Calculated properties

DFT-r2SCAN predicts that Y3Mg2Pd2 [Cmmm] has an ω_p of 3.43 eV, an rms Fermi velocity ⟨v_F²⟩^(1/2) of 4.37 ×10⁵ m/s, a product of resistivity and mean free path of 19.9 ×10⁻¹⁶ Ω m², a minimum plasma frequency of 2.92 eV, a maximum plasma frequency of 3.87 eV and a ρλ along the most favorable axis of 15.7 ×10⁻¹⁶ Ω m².